According to r²SCAN, Co2Si-type Pd2Sn has a mean phonon frequency ⟨ω⟩ for Pd atoms of 115 cm⁻¹ and a mean phonon frequency ⟨ω⟩ for Sn atoms of 133 cm⁻¹.

According to r²SCAN, La2OS2 [Cmc21] has a mean phonon frequency ⟨ω⟩ for La atoms of 121 cm⁻¹, a mean phonon frequency ⟨ω⟩ for O atoms of 316 cm⁻¹ and a mean phonon frequency ⟨ω⟩ for S atoms of 213 cm⁻¹.

According to r²SCAN, EuZnAsF [P4/nmm] has an average phonon wavenumber of 155 cm⁻¹, an equivalent Debye temperature for the first phonon frequency moment of 298 K, a width of the widest forbidden frequency range between phonon bands of 17 cm⁻¹, a zero-point energy correction of 28.9 meV atom⁻¹ and a specific heat cv at 298 K of 0.303 J/(g K).

At the r²SCAN level, In4Sn3O12 [P1] shows a mean phonon frequency ⟨ω⟩ for In atoms of 169 cm⁻¹, a mean phonon frequency ⟨ω⟩ for Sn atoms of 201 cm⁻¹ and a mean phonon frequency ⟨ω⟩ for O atoms of 442 cm⁻¹.

According to r²SCAN+U, Y2VO5 [C2/c] has a mean phonon frequency ⟨ω⟩ for Y atoms of 183 cm⁻¹, a mean phonon frequency ⟨ω⟩ for V atoms of 343 cm⁻¹ and a mean phonon frequency ⟨ω⟩ for O atoms of 409 cm⁻¹.

According to r²SCAN+U, Ag2NiRhF8 [P2/m] has an average phonon wavenumber of 249 cm⁻¹, an equivalent Debye temperature for the first phonon frequency moment of 477 K, a width of the widest forbidden frequency range between phonon bands of 32 cm⁻¹, a zero-point energy correction of 46.2 meV atom⁻¹ and a specific heat cv at 298 K of 0.488 J/(g K).

According to r²SCAN+rVV10, CdIn2SiAs4 [I-42m] has a mean phonon frequency ⟨ω⟩ for Cd atoms of 99 cm⁻¹, a mean phonon frequency ⟨ω⟩ for In atoms of 122 cm⁻¹, a mean phonon frequency ⟨ω⟩ for Si atoms of 333 cm⁻¹ and a mean phonon frequency ⟨ω⟩ for As atoms of 175 cm⁻¹.

According to r²SCAN, Cu3Cr8SnS16 [R3m] has a mean phonon frequency ⟨ω⟩ for Cu atoms of 133 cm⁻¹, a mean phonon frequency ⟨ω⟩ for Cr atoms of 229 cm⁻¹, a mean phonon frequency ⟨ω⟩ for Sn atoms of 147 cm⁻¹ and a mean phonon frequency ⟨ω⟩ for S atoms of 272 cm⁻¹.

According to r²SCAN, Mg4Sb2O9 [P-3c1] has a mean phonon frequency ⟨ω⟩ for Mg atoms of 329 cm⁻¹, a mean phonon frequency ⟨ω⟩ for Sb atoms of 240 cm⁻¹ and a mean phonon frequency ⟨ω⟩ for O atoms of 472 cm⁻¹.

At the r²SCAN+rVV10 level, ZnIr2Te4 [Fd-3m] shows a mean phonon frequency ⟨ω⟩ for Zn atoms of 130 cm⁻¹, a mean phonon frequency ⟨ω⟩ for Ir atoms of 143 cm⁻¹ and a mean phonon frequency ⟨ω⟩ for Te atoms of 148 cm⁻¹.

At the r²SCAN+U level, NaFe2(HPO4)(PO4) [P-1] shows a mean phonon frequency ⟨ω⟩ for Na atoms of 168 cm⁻¹, a mean phonon frequency ⟨ω⟩ for Fe atoms of 196 cm⁻¹, a mean phonon frequency ⟨ω⟩ for H atoms of 1612 cm⁻¹, a mean phonon frequency ⟨ω⟩ for P atoms of 635 cm⁻¹ and a mean phonon frequency ⟨ω⟩ for O atoms of 500 cm⁻¹.

According to r²SCAN+rVV10, Na3ScBr6 [P-31c] has a mean phonon frequency ⟨ω⟩ for Na atoms of 147 cm⁻¹, a mean phonon frequency ⟨ω⟩ for Sc atoms of 213 cm⁻¹ and a mean phonon frequency ⟨ω⟩ for Br atoms of 95 cm⁻¹.